{"formula": "orthorhombic Y6SiS4", "sg": "Cmcm", "xc": "HSE06", "calculated bandgap energy [eV]": 0.0}
{"formula": "tetragonal Ca2CuO2Br2", "sg": "I4/mmm", "xc": "HSE06", "calculated Eg (direct) [eV]": 3.55}
{"formula": "tetragonal SrPd2GeSb", "sg": "P4/nmm", "xc": "r2SCAN", "E [GPa]": 73.0, "negative ratio of transverse to axial strain": 0.36, "density ρ [g/cm3]": 7.63, "bulk modulus [GPa]": 87.6}
{"formula": "Nb2Rh2GaSb", "sg": "I-42d", "case": "electrons", "xc": "HSE06 with spin–orbit coupling", "thermoelectric power at 900 K and a carrier density of 1e+18 cm⁻³ [μV K⁻¹]": -521, "thermoelectric power at 900 K and a carrier density of 1e+19 cm⁻³ [μV K⁻¹]": -399, "thermoelectric power at 900 K and a carrier density of 1e+20 cm⁻³ [μV K⁻¹]": -212, "thermoelectric power at 900 K and a carrier density of 1e+21 cm⁻³ [μV K⁻¹]": -70}
{"formula": "tetragonal BaCr4Sb2O12", "sg": "I4/m", "xc": "r²SCAN+U", "ab-plane hole mass [mₑ]": 7.7}
{"formula": "monoclinic Rb4Re6S13", "sg": "C2/c", "xc": "r²SCAN+rVV10", "convex hull distance ΔE_hull [meV atom⁻¹]": 4, "E_coh [eV/atom]": 4.87, "density ρ [g/cm3]": 5.59, "formation energy with SOC [eV/atom]": -0.880}
{"formula": "cubic ordered Ta0.5Nb0.5Cr2", "sg": "F-43m", "xc": "r2SCAN", "first-neighbor distance r(Cr–Cr) [angstrom]": 2.44, "closest Nb–Cr contact distance [angstrom]": 2.86, "closest Ta–Cr contact distance [angstrom]": 2.86}
{"formula": "triclinic C26H38N4O8P2", "sg": "P-1", "xc": "r²SCAN+rVV10", "convex hull distance ΔE_hull [meV atom⁻¹]": 147, "E_coh [eV/atom]": 4.72, "density ρ [g/cm3]": 1.50}